Computed values

## CdMn4O5 (space group R-3m), start: r²SCAN
spin-polarised G0W0@r2SCAN (with PBE+U's spin-orbit coupling added) results
QP gap Eg (G0W0/r2SCAN, with spin-orbit interaction): 1.49 eV
exchange splitting of the conduction band edge from G0W0 on top of r2SCAN including spin-orbit coupling: 0.00 eV
onset of unoccupied d states measured from the conduction band bottom (G0W0+SOC, r2SCAN starting point): 2.92 eV